DFT results

At the DFT-r2SCAN level, PdCu5Si2 (Immm) shows a wavelength at the reflectance minimum of 510 nm and a reflectance at the dip of 47 %. According to r2SCAN+rVV10, a (010) slab of rubidium silver uranium sulfide (RbAgUS₃) (Cmcm) (Rb-terminated, with 2 S beneath) has a mean tensile surface stress (τ_11 + τ_22)/2 of 0.2 N/m. At the PET-OMAD-S (machine-learned potential) level, O₂Pb₂Se₂Zr (I4/mmm) (uniaxial strain ∥ [110]: +1%) shows an energy relative to the unstrained structure of 1.247 meV per atom and a uniaxial normal stress (compression negative) of 1.966 GPa. At the DFT-r2SCAN level, In on Ga's site next to Sc on Ga's site in wurtzite GaN (P63mc) shows a pairing energy for (In_Ga-Sc_Ga)⁰ from In_Ga⁰ + Sc_Ga⁰ (energy cost of separating the pair) of 0.01 eV.